Calculated properties

Compound & Symmetry & Functional & Band gap's slope at 300 K (by vibrations at a fixed lattice) [meV/K] & Band gap's zero point shift (by vibrations at a fixed lattice) [meV] & Band gap's shift at 300 K (by vibrations at a fixed lattice) [meV] \\
\hline
rhombohedral AlGa3O6 & R-3 & r2SCAN & -0.59 & -517 & -599 \\